Computed values

AgAu4Hf (C2/m); r2SCAN; colour CIELAB (L*): 72; colour CIELAB (a*): 0.00; colour CIELAB (b*): -4; colour CIELAB (C*): 4
Sr2AgAuBi2 (P3m1); r2SCAN+rVV10; colour CIELAB (L*): 81; colour CIELAB (a*): -8; colour CIELAB (b*): 5; colour CIELAB (C*): 9
AlSn4Sr2Zn3 (P-4m2); r2SCAN; colour CIELAB (L*): 79; colour CIELAB (a*): 1; colour CIELAB (b*): -3; colour CIELAB (C*): 3
AlCu4Sc (F-43m); r2SCAN; colour CIELAB (L*): 87; colour CIELAB (a*): 1; colour CIELAB (b*): 8; colour CIELAB (C*): 8
CuFeZn4 (Cmmm); r2SCAN; colour CIELAB (L*): 80; colour CIELAB (a*): 0.00; colour CIELAB (b*): -2; colour CIELAB (C*): 2
La3Au2Zn (Cmmm); r2SCAN; colour CIELAB (L*): 84; colour CIELAB (a*): -7; colour CIELAB (b*): 8; colour CIELAB (C*): 11
SSc4Se5 (C2/m); r2SCAN; colour CIELAB (L*): 68; colour CIELAB (a*): -2; colour CIELAB (b*): -3; colour CIELAB (C*): 4
AsBiSc4Se2 (P2/m); r2SCAN; colour CIELAB (L*): 65; colour CIELAB (a*): 1; colour CIELAB (b*): -1; colour CIELAB (C*): 2
Ag2AuCa3In3 (P-62m); r2SCAN; colour CIELAB (L*): 84; colour CIELAB (a*): -1; colour CIELAB (b*): 8; colour CIELAB (C*): 8
Au2La2Si4YZn2 (Immm); r2SCAN; colour CIELAB (L*): 74; colour CIELAB (a*): 1; colour CIELAB (b*): -2; colour CIELAB (C*): 2
SrIrSb (C2/m); r2SCAN+rVV10; colour CIELAB (L*): 73; colour CIELAB (a*): 2; colour CIELAB (b*): 4; colour CIELAB (C*): 5
PtCu5Zn4 (C2/m); r2SCAN; colour CIELAB (L*): 85; colour CIELAB (a*): 4; colour CIELAB (b*): 12; colour CIELAB (C*): 13
HfScZr2 (R3m); r2SCAN; colour CIELAB (L*): 80; colour CIELAB (a*): 0.00; colour CIELAB (b*): 3; colour CIELAB (C*): 3
InLi4Rh (P21/m); r2SCAN; colour CIELAB (L*): 82; colour CIELAB (a*): 3; colour CIELAB (b*): 3; colour CIELAB (C*): 4
LaMg2GaGe (I4mm); r2SCAN; colour CIELAB (L*): 77; colour CIELAB (a*): 2; colour CIELAB (b*): 0.00; colour CIELAB (C*): 2
GeIr3Sr2 (R-3m); r2SCAN; colour CIELAB (L*): 84; colour CIELAB (a*): 1; colour CIELAB (b*): 5; colour CIELAB (C*): 6